Simulation summary

BSeF in P3m1 by rev-vdW-DF2 -> unit cell volume (Z = 1) 47.65 Å³
GaSn3As5 in P3m1 by r2SCAN+rVV10 -> unit cell volume 1744 Å³, number of formula units Z 8
Sn₂Ru₂Ba in I4/mmm, no. 139 by r2SCAN+rVV10 -> unit cell volume 238.4 Å³, number of formula units Z 2
Pt₂B in P6₃/mmc, no. 194 by r²SCAN -> cell volume V 76.68 Å³, number of atoms in the cell 6, volume per atom 12.78 Å³
TcReO₆ in P4/mmm, no. 123 by PET-OMat-S (machine-learned potential) -> conventional cell volume (Z = 1) 107.2 Å³
TcWBr₆ in P3̄1m, no. 162 by r2SCAN+U+rVV10 -> unit cell volume 228.2 Å³, number of formula units Z 1
AgTi in R3̄m, no. 166 by EAM (force field) -> volume of the unit cell (hexagonal axes, Z = 3) 106.1 Å³
spinel In₂CdO₄ in Fd3̄m, no. 227 by PET-MAD-S 1.6 (machine-learned potential) -> volume of the conventional unit cell 776.9 Å³, number of formula units Z 8, volume per atom 13.87 Å³
Cd2Ge2PAs3 in C2 by GGA-PBEsol -> unit cell volume 388.7 Å³, number of formula units Z 2
Rh2CuAl in Pmm2 by PET-OMat-S (machine-learned potential) -> cell volume V 54.14 Å³, number of formula units Z 1, volume per atom 13.54 Å³
Bi₂Cs₃I₆Cl₃ in P3̄m1, no. 164 by GGA-PBE -> unit cell volume (Z = 1) 635.5 Å³
rock-salt CaS by PET-OMat-S (machine-learned potential) -> unit-cell volume (Z = 4) 186.8 Å³
M'-fergusonite TaHoO₄ by HSE -> unit cell volume 145.4 Å³, number of formula units Z 2
CoYTeSe in P3m1, no. 156 by PET-OMat-S (machine-learned potential) (remark: doubtful: it relaxed to a cell whose proportions differ from the given one's by over 8%) -> cell volume 94.91 Å³, number of formula units Z 1, volume per atom 23.73 Å³
InSc₁₇Cu₁₈O₃₆ in P3̄m1, no. 164 by r2SCANh -> conventional cell volume 916.6 Å³, number of atoms in the cell 72, volume per atom 12.73 Å³
Al₁₂Ir₁₃Si₁₆ in Pm3̄m, no. 221 by GGA-PBEsol -> unit-cell volume (Z = 1) 612.1 Å³
AlFe₆Ge in P4/mmm, no. 123 by r²SCAN -> volume of the unit cell 96.96 Å³, number of atoms in the cell 8, volume per atom 12.12 Å³
SbN₃ in R3, no. 146 by DFT-LDA -> unit cell volume (hexagonal axes, 12 atoms) 147.2 Å³
Y4MnFe2B6 in R-3m by GGA-PBE -> unit cell volume (hexagonal axes) 548.7 Å³, number of formula units Z 3, volume per atom 14.07 Å³
Ga₃Rh₂Sc₂ in C2/m, no. 12 by r²SCAN -> cell volume (Z = 2) 234.1 Å³, volume per atom 16.72 Å³
PbLi₃ in Fm3̄m, no. 225 by WC -> unit-cell volume 297.7 Å³, number of atoms in the cell 16
GaScCO in R3̄m, no. 166 by r²SCAN -> unit cell volume (hexagonal axes, 24 atoms) 286.5 Å³
InZnLu₂ in P4/mmm, no. 123 by GGA-PBEsol -> unit-cell volume 87.86 Å³, number of atoms in the cell 4
GaCoRbF₆ in P3̄1m, no. 162 by r²SCAN -> unit cell volume (18 atoms) 299.6 Å³